Within LAK, BaSrCa2Zr2Ti2O12 (space group R3m) (remark: doubtful: it includes the strain energy of another functional's geometry) is found to have a ΔE_mix vs. R3m BaSr3Zr2Ti2O12 and R3m BaCa3Zr2Ti2O12 of 3.665 meV atom⁻¹.